Computed values

LuLaC2 in No. 166
functional: DFT (r2SCAN)
unit cell volume (hexagonal axes, Z = 3): 208.7 Å³
volume per atom: 17.39 Å³

ordered LaAl0.5Ga0.5O3 in No. 12
functional: DFT (PBEsol)
unit cell volume: 224.7 Å³
number of atoms in the cell: 20
volume per atom: 11.24 Å³

Sc4HfN4 in No. 87
functional: DFT (r2SCAN)
unit cell volume (18 atoms): 230.6 Å³

W4Ta3Mo9 in Pm-3m
functional: DFT (PBEsol)
unit cell volume: 252.0 Å³
number of formula units Z: 1
volume per atom: 15.75 Å³

TaNbCo2SiGe in No. 82
functional: hybrid DFT (HSE06)
unit cell volume: 352.4 Å³
number of formula units Z: 4

Mg3Hf2TiN6 in No. 12
functional: DFT (r2SCAN)
unit cell volume (24 atoms): 258.2 Å³

Ir2Rh3 in No. 11
functional: DFT (PBEsol)
unit cell volume (Z = 2): 137.1 Å³
volume per atom: 13.71 Å³

rhodochrosite (MnCO3) in No. 167
functional: BLYP
unit cell volume (hexagonal axes, Z = 6): 327.0 Å³

FeIn2PuO8 in No. 65
functional: r2SCAN+U
unit cell volume: 303.6 Å³
number of atoms in the cell: 24

CoMn in Pnma
functional: hybrid DFT (HSE06)
unit cell volume: 78.85 Å³
number of formula units Z: 4
volume per atom: 9.857 Å³

FeCrWO6 in P42nm
functional: r2SCAN+U
unit cell volume (18 atoms): 190.1 Å³

RhPt2Sn2 in No. 164
functional: hybrid DFT (HSE06)
unit cell volume (Z = 1): 94.90 Å³

Pb2NiO4 in No. 91
functional: r2SCAN+U
unit cell volume: 408.8 Å³
number of formula units Z: 4

Mn2VO4 in No. 8
functional: r2SCAN+U
unit cell volume (28 atoms): 313.9 Å³

CsBa4Pt4Au in Cm
functional: DFT (PBE)
unit cell volume: 1318 Å³
number of formula units Z: 4

ordered AlAs0.75P0.25 in No. 215
functional: DFT (PBE)
unit cell volume: 182.7 Å³
number of atoms in the cell: 8